Calculated properties

Formula & Symmetry & Functional & Result \\
\hline
CuK$_{4}$Cl$_{5}$ & Cmcm, no. 63 & DFT-r2SCAN & unit cell volume 1147 Å³; number of atoms in the cell 40 \\
fluorite cadmium fluoride & - & DFT-PBEsol & unit cell volume 157.1 Å³; number of formula units Z 4 \\
GaFeBi$_{2}$O$_{6}$ & Pc, no. 7 & r2SCAN+U & unit cell volume (20 atoms) 247.4 Å³ \\
ordered Sr$_{0.5}$Ca$_{1.5}$VO$_{4}$ & Amm2, no. 38 & DFT-r2SCAN & unit cell volume (28 atoms) 342.3 Å³ \\
TlPbFCl2 & P2_1/m & r2SCAN+rVV10 & unit cell volume 256.7 Å³; number of atoms in the cell 10 \\
Ga$_{4}$InP$_{5}$ & R3m, no. 160 & DFT-PBEsol & unit cell volume (hexagonal axes) 632.9 Å³; number of formula units Z 3 \\
InGa3O6 & P-1 & r2SCANh & unit cell volume 226.2 Å³; number of formula units Z 2 \\
RbLi2AsS4 & I-42m & DFT-r2SCAN & unit cell volume (Z = 2) 377.1 Å³; volume per atom 23.57 Å³ \\